Calculated properties

At the r2SCAN level, Hf5TiN6 (space group C2/m) shows an elastic stiffness C46 of 49.2 GPa. According to r2SCAN+rVV10, a trigonal platinum diselenide (0001)/CaFe2O4-type strontium indate (100) junction has a shortest film–substrate distance of 2.61 angstrom and an interfacial dipole of -0.56 eV. According to WC, InAl5As4P2 (space group P3m1) has a 50th-percentile optical transition energy of 4.223 eV. According to r2SCAN, SrAuGa2Al (space group No. 44) has a per-atom electron population of the occupied Al(3p) states of 2.2 and an EF-referenced center of mass of the occupied Al 3p partial DOS of -3.46 eV. According to r2SCAN with HSE06 band edges, molybdenum/cadmium selenide (10-10) (remark: this method failed a lab check: a barrier's change between two contacts on one III–V crystal; this method failed a lab check: a barrier's change between two nitrides or other such compounds on Si or Ge) has a ΦBn of -0.456 eV and a ΦBp of 1.87 eV. According to r2SCAN, ZrTi2Co2 (space group No. 139) has a heat of formation of -0.2 eV atom⁻¹. According to r2SCAN+rVV10, RbInBiH (space group No. 156) (constrained to the CsInBiH lattice) has an average distance from each atom to its closest neighbor of 2.386 angstrom and an average distance from the Rb site to its 3 nearest neighbors of 2.907 angstrom. In the lab, PdTe (P63/mmc) shows a band gap of 0 eV (NiAs type, a metal, no gap). At the AM05 level, hexagonal palladium monotelluride shows a calculated bandgap energy of 0.0 eV. According to r2SCAN, MoMnRh6 (space group No. 123) (remark: metallic, and in good metals electrons carry most of the heat) has a Pugh's ductility index (B/G) of 1.70, a speed of longitudinal sound waves of 6.30 km/s, a transverse acoustic velocity of 3.62 km/s, a mean sound velocity vm of 4.02 km/s, a characteristic Debye temperature Θ of 497 K and a theoretical minimum κL of 1.3 W/m-K. According to r2SCAN, Ta5Ga3 (space group No. 140) has a Ta-projected ⟨ωph⟩ of 128 cm^-1 and a Ga-projected ⟨ωph⟩ of 204 cm^-1. According to r2SCAN, Y6PSe5 (space group No. 12) has an EFG tensor eigenvalue Vzz for P of -0.07 ×10²¹ V/m² and a η of the EFG at P of 0.71. According to HLE16, CaLa2SnO6 (space group No. 146) (remark: doubtful) has a hole effective mass mh* harmonically averaged over directions of 2.105 m_e. At the HSE06 level, ZnNi4O5 (space group No. 12) shows an electronic dielectric constant of 4.93, a refractive index of 2.22, an optical birefringence of 0.004, a sub-bandgap reflectance of 0.144 and an electronic polarizability of 12.5 Å³ per formula unit. According to r2SCAN, Pt3CuAs8 (space group No. 148) has a heat of formation of -0.4 eV atom⁻¹. According to r2SCAN+U, KLi2FeO3 (space group No. 63) has a calculated bandgap energy of 3.3 eV. At the r2SCAN level, ZrVAs (space group No. 62) shows an EFG tensor eigenvalue Vzz for Zr of -2.07 ×10²¹ V/m², a η of the EFG at Zr of 0.90, an abs(CQ) for Zr of 8.79 MHz, a highest ν_NQR(Zr) of 2.36 MHz, an EFG tensor eigenvalue Vzz for V of -2.11 ×10²¹ V/m² and a η of the EFG at V of 0.29.